Simulation summary

With DFT-PBEsol, we obtain for NaLiCuF6 (P312, #149) a density of states within about 0.4 eV of the Fermi level of 0.350 states/eV per atom, a spin polarisation near the Fermi level of 76.53 % and a largest spin moment on one atom of 0.496 μB.
Calculations on AlTa6C3S6 (C2/m, #12) with DFT (r2SCAN) yield an absorption of a small sphere in water (400 to 700 nm) of 15 μm²/μm³ and an absorption of a small sphere in water (700 to 1350 nm) of 9.1 μm²/μm³.
Calculations on AgV4Te8 (F-43m, #216) with r²SCAN+SOC yield an orbital moments (spins along a, Ag) of -0.007 μB and an orbital moments (spins along a, V) of -0.006 μB.
Calculations on amorphous Si–Ca–Mg–O–N (26.5 at.% Si, 12.8 at.% Ca, 4.9 at.% Mg, 26.2 at.% O and 29.6 at.% N) with r²SCAN+rVV10 (remark: a learned potential made the glass) yield a density of 2.905 g/cm³, a Young's modulus of 123.914 GPa, a mean coordination of the cations of 4.643, a mean bond length of 2.024 Å and a formation energy of -2.107 eV/atom.
With PET-OMat-S (machine-learned potential), we obtain for Ag3Ge (P6_3/mmc, #194) an elastic constant C44 of 4.72 GPa, a Poisson's ratio (Hill average) of 0.447, a longitudinal speed of sound in a polycrystal of 3.093 km/s, a transverse speed of sound in a polycrystal of 0.958 km/s and an elastic Debye temperature of 124.0 K.
With r²SCAN+rVV10 with HSE06 band edges, we obtain for ML antimonene on a Bi(0001) electrode (remark: this method failed a lab check: a barrier's change between two contacts, against spectra) an electron barrier of 0.537 eV and a hole barrier of 0.933 eV.
With r²SCAN+rVV10, we obtain for Cs2TiTe2Se (P-1, #2) an electron density of states mass of 15 m_e, an effective density of conduction states at 300 K of 1.4e+21 per cm³, a distance to the next conduction band of 0.58 eV, a hole mass of 2.9 m_e, a hole density of states mass of 4.0 m_e and an effective density of valence states at 300 K of 2e+20 per cm³.
With DFT (r2SCAN), we obtain for a (1 0 1) slab of Sc3P2 (Pnma, #62) (top layer Sc, then Sc and ScP2) an outer atoms move out from slab middle (Sc) of -0.11 Å.
Calculations on the (10-11) surface of BaLaPt2Zn2 (P-3m1) (ending in half a plane of Ba over Zn) with DFT (r2SCAN) yield a surface energy of 0.92 J/m².
Calculations on La3NiRh (C2/m, #12) with DFT (r2SCAN) yield a width of hyperbolic range of 0.00 eV and a mean interband ε2 from 800 to 2500 nm of 35.
Calculations on C10H9ClO3 (P-1, #2) with r²SCAN+rVV10 yield an electrons per atom (filled shells, C 2p) of 2.7, a band centre from the valence band top (filled shells, C 2p) of -5.01 eV, an electrons per atom (filled shells, H 1s) of 0.6, a band centre from the valence band top (filled shells, H 1s) of -5.99 eV, an electrons per atom (filled shells, O 2p) of 4.6 and a band centre from the valence band top (filled shells, O 2p) of -4.86 eV.
With DFT (r2SCAN), we obtain for Sc2Ir3Zn (P-3m1, #164) a formation energy of -0.84 eV per atom.
With r²SCAN with HSE06 band edges, we obtain for InAs(100) with a ScB2 overlayer (remark: this method failed its lab check) an electron barrier of -0.39 eV and a hole barrier of 0.63 eV.
Calculations on Ni3Zn2Ga2 (R-3m) with DFT (r2SCAN) (remark: metallic, and in good metals electrons carry most of the heat) yield a bulk over shear modulus of 2.15, a longitudinal sound speed of 5.31 km/s, a transverse sound speed of 2.84 km/s, a mean sound speed of 3.17 km/s, a Debye temperature of 404 K and a minimum lattice thermal conductivity of 1.1 W/(m K).
With r²SCAN+rVV10, we obtain for CsCrP2SeS6 (C2, #5) a hole mass (along a) of 2.7 m_e, a hole mass (along b) of 3.0 m_e and a hole mass (normal to the ab plane) of 6.9 m_e.
Calculations on Ga2Al3P3As2 (R3m) with SevenNet-l3i5 (machine-learned potential) yield a lowest optical phonon at the zone centre (negative if imaginary) of 49.22 cm⁻¹.